DFT results

Calculations on CaPd4Si4 in #137 with r²SCAN yield a mean Bader atomic volume of calcium of 14.2 Å3, a mean Bader atomic volume of palladium of 19.1 Å3 and a mean Bader atomic volume of silicon of 14.4 Å3.
With r²SCAN, we obtain for HfTa5W6 in #71 a Fermi-level density of states g(E_F) in the presence of SOC of 0.88 per eV per atom and an atomisation energy per atom including spin-orbit effects of 7.46 eV per atom.
With r²SCAN, we obtain for Ru5Pt in Amm2 an occupation n_4d per Ru atom of 7.1, a centroid of the occupied Ru 4d PDOS (E_F = 0) of -3.32 eV, an occupation n_5d per Pt atom of 8.8 and a centroid of the occupied Pt 5d PDOS (E_F = 0) of -4.55 eV.
Calculations on LaCu2InO4 in P-3m1 with r²SCAN yield a nearest-neighbour Cu–O distance of 1.80 Å, a nearest-neighbour In–O distance of 2.27 Å and a nearest-neighbour La–O distance of 2.38 Å.
With MS0, we obtain for ordered MoSSe0.5Te0.5 in #1 a theoretical bandgap energy of 0.80 eV.
Calculations on YbICl2 in C2/m with r2SCAN+rVV10 yield an energy above the convex hull of 38 meV per atom, an atomization energy per atom of 3.65 eV per atom, a density of 4.67 g/cc and a formation energy per atom including spin-orbit coupling of -2.090 eV per atom.
Calculations on CsNiI3 in #194 with r2SCAN+U+rVV10 shifted to the HSE06 gap yield a theoretical absorption onset relative to the band gap of 0.26 eV, an optical absorption edge at 10 μm⁻¹ (direct transitions only) of 3.00 eV, a direct-transition absorption coefficient α(589 nm) of 0.00 per μm and an ideal PCE at 0.5 μm absorber thickness (direct transitions only) of 5.9 %.
With r²SCAN, we obtain for NaTlO2 in #166 an electron effective mass in the ab plane of 0.26 mₑ and a m_e* along c of 0.29 mₑ.
Calculations on SrWON2 in #29 (T/K = 300) with r²SCAN yield a κ_ph ∥ a of 6.2 W/mK, a b-axis lattice thermal conductivity of 6.1 W/mK and a c-axis lattice thermal conductivity of 5.1 W/mK.
Calculations on SrZnGa2Al in #119 with r²SCAN yield an intraband plasma frequency of 4.90 eV, a root-mean-square Fermi velocity of 8.95 ×10⁵ m/s, a ρ_0 × λ of 19.3 ×10⁻¹⁶ Ω m², a lowest plasma frequency ω_p of 3.30 eV, a Drude plasma energy (maximum over directions) of 5.54 eV and a best-axis ρλ of 15.6 ×10⁻¹⁶ Ω m².
Calculations on Sc2FeSn6 in #65 with r²SCAN yield a Fe-site μ_spin magnitude (incl. SOC) of 2.48 Bohr magnetons.
Calculations on ScNiSn in #216 with HSE (remark: without LO-TO splitting) yield a maximum zone-center phonon frequency (no LO-TO splitting) of 228 cm⁻¹.
With r²SCAN, we obtain for CaNiIn4 in #63 a rigidity modulus of 33 GPa and a Young modulus of 84 GPa.
With r2SCAN with HSE06 band edges, we obtain for Cl_O in α-lithium orthoborate (Wyckoff site 4e at 0.14, 0.17, 0.72, growth conditions giving the lowest defect formation energy) a charge-state +1 formation energy (E_F at the VB maximum) of -1.22 eV, a charge-state 0 formation energy (E_F at the VB maximum) of 3.72 eV and a charge-state -1 formation energy (E_F at the VB maximum) of 8.24 eV.
Calculations on mobile electrons in Al4CON2 in #121 with r2SCAN with spin–orbit coupling yield a maximum power factor per unit relaxation time (PF/τ) at 300 K of 2.7 ×10¹⁰ W/(m K² s), a maximum power factor per unit relaxation time (PF/τ) at 600 K of 8.8 ×10¹⁰ W/(m K² s) and a maximum power factor per unit relaxation time (PF/τ) at 900 K of 20 ×10¹⁰ W/(m K² s).
With G0W0 with spin-orbit coupling, we obtain for Pb2Si2O7 in #5 a theoretical bandgap energy of 2.80 eV.
Calculations on a vanadium-on-Ti substitution in TiSn2O4 in #135 with r2SCAN with HSE06 band edges yield an E_ZPL (electron capture, initial charge 0) of 1.06 eV, a Franck–Condon relaxation energy on electron trapping by the 0 charge state of 0.65 eV, an average phonon energy for electron capture in charge state 0 of 65 meV, a HR factor S, lower limit (e⁻ capture, charge state 0) of 10.0 and a classical activation energy for non-radiative electron capture by a centre of charge 0 of 0.07 eV.
With r2SCAN+rVV10, we obtain for K2Th2S5 in Cmce a mean Bader atomic volume of potassium of 21.3 Å3, a mean Bader atomic volume of thorium of 20.1 Å3 and a mean Bader atomic volume of sulfur of 30.3 Å3.
Calculations on K2Tl3InI6 in #5 with GGA-PBEsol yield a lowest Γ-point phonon frequency excluding acoustic modes (imaginary reported as negative) of 22.50 cm⁻¹, an average ε_∞ of 5.218 and a polarization-averaged long-wavelength refractive index of 2.284.
Calculations on KTl3Co2Cl8 in #164 with r2SCAN+U+rVV10 yield a m_e* along c of 11 mₑ.
With r2SCAN+rVV10, we obtain for the (10-14) surface of GeSbTe3 in R-3 (ending in Te over Ge, from the bulk band edges) a VBM depth below vacuum of 5.02 eV.
With r²SCAN, we obtain for NaB3O3(OH)4 in #15 a r2SCAN E_g w/o SOC of 6.12 eV.
Calculations on InPS4 in #14 with r2SCAN+rVV10 yield a stiffness matrix element C11 of 21.8 GPa, a stiffness matrix element C12 of 10.1 GPa, a stiffness matrix element C13 of 13.6 GPa, a stiffness matrix element C22 of 31.1 GPa, a stiffness matrix element C23 of 12.5 GPa and a stiffness matrix element C33 of 19.4 GPa.
Calculations on Ca8PdAg2 in C2/m with r²SCAN yield a mean Bader atomic volume of calcium of 20.1 Å3, a mean Bader atomic volume of palladium of 64.0 Å3 and a mean Bader atomic volume of silver of 60.0 Å3.
With r²SCAN, we obtain for Ge3P4 in #215 an isotropic average of the electronic dielectric tensor of 14.06.
Calculations on Cd2GeTe4 in #82 with r2SCAN+rVV10 yield a theoretical bandgap energy of 0.90 eV.
Calculations on AgHgInF6 in #102 with r2SCAN shifted to the HSE06 gap yield a theoretical absorption onset relative to the band gap of 0.53 eV, an optical absorption edge at 10 μm⁻¹ (direct transitions only) of 5.79 eV, a direct-transition absorption coefficient α(589 nm) of 0.00 per μm and an ideal PCE at 0.5 μm absorber thickness (direct transitions only) of 8.8 %.
Calculations on neutral V_O in LiZn(CO3)(OH) in #31 (under O-rich growth conditions, 2a site at x = 0, y = 0.53, z = 0.94) with r²SCAN yield an energy of formation with atoms fixed at their unrelaxed positions of 5.97 eV and a net moment change of 0.0 Bohr magnetons.
Calculations on CsNa2AgO2 in #139 with DFT-LDA yield a VRH shear modulus G of 15.47 GPa, a polycrystalline Young's modulus (Hill) of 42.09 GPa, an elastic constant C11 of 80.56 GPa, an elastic constant C12 of 33.09 GPa and an elastic constant C13 of 32.59 GPa.
Calculations on Sc4Pd3Ga16 in #123 with r²SCAN yield a volume-normalised absorption cross-section of a small spherical particle in water over 400–700 nm of 11 μm²/μm³ and a volume-normalised absorption cross-section of a small spherical particle in water over 700–1350 nm of 3.2 μm²/μm³.
Calculations on neutral Pd_Si in Ti8PdSi2Sb4 in #5 (30-atom simulation cell) with HSE yield an electronic DOS in a window of about ±0.4 eV centered on the Fermi energy of 0.602 states/eV per atom.
Calculations on LuNpO4 in #166 with r2SCAN shifted to the HSE06 gap yield a theoretical absorption onset relative to the band gap of 0.36 eV, an optical absorption edge at 10 μm⁻¹ (direct transitions only) of 3.09 eV, a direct-transition absorption coefficient α(589 nm) of 0.00 per μm and an ideal PCE at 0.5 μm absorber thickness (direct transitions only) of 6.5 %.